DFT results

La4SnBi2Te (I-4m2) was studied in r²SCAN+rVV10, where its sunlight absorbed by an opaque piece equals 61 %, its daylight through a 10 nm film equals 40 %, its width of hyperbolic range equals 0.00 eV and its mean interband ε2 from 800 to 2500 nm equals 15.
Within r²SCAN with spin–orbit coupling, free carriers (electrons) in SrNiC2 (Amm2) (remark: The undoped crystal's own electrons and holes change the coefficient by 10 μV/K or more up to 10¹⁹ per cm³ at 300 K, up to 10²⁰ at 600 K and up to 10²⁰ at 900 K, and the second set's often at heavier doping and lower temperature too. Those values hang on the gap, and on giving electrons and holes the same relaxation time. r2SCAN usually makes a gap too narrow. HSE06 gives these bands a gap of 0.51 eV) is found to have a Seebeck coefficient at 300 K (doping 1e+18 per cm³) of -70 μV/K, a Seebeck coefficient at 300 K (doping 1e+19 per cm³) of -261 μV/K, a Seebeck coefficient at 300 K (doping 1e+20 per cm³) of -205 μV/K and a Seebeck coefficient at 300 K (doping 1e+21 per cm³) of -72 μV/K.
Mn3Rh4Si (I4/mmm) was studied in r2SCAN meta-GGA, where its bulk modulus equals 194 GPa.
Within DFT-LDA, tetragonal zircon BiVO4 (I41/amd) (+0.75% biaxial strain in the (001) plane) is found to have an energy relative to the unstrained cell of 0.899 meV/atom and a mean in-plane stress, positive in tension of 1.589 GPa.
Within r²SCAN+rVV10, K2U2NpS6 (C2/m) is found to have a formation energy of -1.85 eV/atom.
Within OFR2, RhCuF6 (Cm) (remark: doubtful: it includes the strain energy of another functional's geometry) is found to have a formation energy of -1.47 eV/atom.
Mg8PtIn2 (Immm) was studied in r2SCAN meta-GGA, where its reflectance (450 nm) equals 75 %, its reflectance (550 nm) equals 74 %, its reflectance (633 nm) equals 71 % and its reflectance (650 nm) equals 70 %.
Within r²SCAN with spin–orbit coupling, Ag3SbS4 (I-42m) (remark: The undoped crystal's own electrons and holes change the coefficient by 10 μV/K or more up to 10¹⁹ per cm³ at 600 K and up to 10¹⁹ at 900 K, and the second set's often at heavier doping and lower temperature too. Those values, of which some even have their sign reversed, hang on the gap, and on giving electrons and holes the same relaxation time. r2SCAN usually makes a gap too narrow. HSE06 gives these bands a gap of 1.16 eV) is found to have a undoped Seebeck coefficient (a, 300 K) of -599 μV/K, a undoped Seebeck coefficient (a, 600 K) of -267 μV/K, a undoped Seebeck coefficient (a, 900 K) of -167 μV/K, a undoped Seebeck coefficient (c, 300 K) of -557 μV/K, a undoped Seebeck coefficient (c, 600 K) of -253 μV/K and a undoped Seebeck coefficient (c, 900 K) of -164 μV/K.
Within r²SCAN and r²SCAN+rVV10, Ag3AsSe4 (Pmn21) is found to have an electronic permittivity of 10.6, an ionic permittivity of 2.52, a refractive index of 3.25, a birefringence of 0.151, a reflectance below the gap of 0.281 and an electronic polarisability of 35.8 Å³ per formula unit.
La8Si5As (I-4) was studied in r2SCAN meta-GGA, where its colour CIELAB (L*) equals 72, its colour CIELAB (a*) equals 0.00, its colour CIELAB (b*) equals -1 and its colour CIELAB (C*) equals 1.
Within r²SCAN+rVV10, InGa3Sb4 (P-43m) (at a temperature of 300 K) is found to have a median free path (heat carriers) of 210 nm, a median speed (heat carriers) of 2.1 km/s and a median lifetime (heat carriers) of 100 ps.
Within r²SCAN with spin–orbit coupling, Co2AlB2 (Cmmm) is found to have a magnetic anisotropy constant of 0.13 MJ/m³ and a magnetic anisotropy energy of 0.018 meV per magnetic atom.
Within r²SCAN+U, CsCo2PuBr8 (R-3) is found to have a sizes of spin moments (with spin-orbit coupling, Co) of 2.58 μB, a sizes of spin moments (with spin-orbit coupling, Pu) of 4.59 μB and a net spin moment (with spin-orbit coupling) of 1.16 μB per formula unit.
Within r2SCAN meta-GGA, a neutral Cu antisite on the Pd site in PdCu2 (I4/mmm) (27 atoms/cell) is found to have a density of states within about 0.4 eV of the Fermi level of 0.277 states/eV per atom.
CdHg3Te4 (I-42m) (sheared by +2.25% between the [001] and [110] axes) was studied in r2SCAN meta-GGA, where its lowest optical phonon at the zone centre (negative if imaginary) equals 18.02 cm⁻¹.
Within r2SCAN meta-GGA, λ-neodymium orthoborate is found to have a rms displacement at 298 K (O, a) of 0.094 Å, a rms displacement at 298 K (O, b) of 0.083 Å and a rms displacement at 298 K (O, c) of 0.083 Å.